Computed values

Within r²SCAN+rVV10, the K$_2$PdCl$_4$(100) [P4/mmm]/V$_2$MoO$_8$(010) [Cmm2] interface is found to have a work of separation of 0.25 J/m² and a shortest distance across of 2.65 Å. Within r2SCAN meta-GGA, the CoScSi (101) surface in No. 62 (top layer ScSi, then Sc) is found to have a tensile surface stress averaged over directions of 0.9 N/m. Within r2SCAN meta-GGA, the In$_3$Ag$_8$ (10$\bar{6}$) surface in No. 11 is found to have a surface energy of 0.71 J/m². Ag2CdSnS4 in Pc was studied in r²SCAN+rVV10 and r²SCAN, where its electron Frohlich coupling equals 0.342, its electron polaron binding equals 11 meV, its electron polaron mass equals 0.15 m_e, its hole Frohlich coupling equals 0.899, its hole polaron binding equals 29 meV and its mean longitudinal polar phonon equals 32 meV.